chalcopyrite SnZnP2 | DFT-PBEsol | unit cell volume 356.8 Å³ | number of formula units Z 4
szomolnokite (FeSO4·H2O) in C2/c, No. 15 | PBE0 | unit cell volume (Z = 4) 375.1 Å³
In2Cu2NiAuTa2 in P-4m2, No. 115 | SevenNet-l3i5 (machine-learned potential) (remark: doubtful: it relaxed to a cell whose proportions differ from the given one's by over 8%) | unit cell volume 128.3 Å³ | number of formula units Z 1
ZrS in P4/nmm, No. 129 | DFT-r2SCAN | cell volume V (Z = 2) 72.01 Å³
Pt2NiCo in P-6m2, No. 187 | EAM (force field) | cell volume V (8 atoms) 100.8 Å³
orthorhombic PdSi | DFT-r2SCAN | unit cell volume 118.3 Å³ | number of formula units Z 4
TaMoPt2 in Pmmm | DFT-PBEsol | volume of the unit cell 61.56 Å³ | number of formula units Z 1 | volume per atom 15.39 Å³
CsC2N5 in C2/c, No. 15 | SevenNet-0+D3(BJ) (machine-learned potential) | unit cell volume 569.2 Å³ | number of formula units Z 4
SnGe6Si in Amm2 | DFT-r2SCAN | cell volume V 383.2 Å³ | number of formula units Z 2 | volume per atom 23.95 Å³
ScTaP2 in P4/mmm | DFT-r2SCAN | unit cell volume (Z = 1) 68.02 Å³ | volume per atom 17.00 Å³
In4Pd2LaBa in Amm2, No. 38 | DFT-r2SCAN | conventional cell volume (16 atoms) 404.2 Å³
inverse perovskite InLa3N | DFT-r2SCAN | unit cell volume 135.8 Å³ | number of atoms in the cell 5
CuAl in Fd-3m, No. 227 | EAM (force field) | cell volume 461.4 Å³ | number of formula units Z 16
InB4N5 in R3m | DFT-r2SCAN | unit cell volume (hexagonal axes, Z = 3) 229.1 Å³ | volume per atom 7.637 Å³
Sn2OS3 in P-1, No. 2 | r²SCAN+rVV10 | cell volume 501.6 Å³ | number of atoms in the cell 24
Cs4OBrI in I4mm, No. 107 | DFT-HSE06 | unit cell volume 648.9 Å³ | number of atoms in the cell 14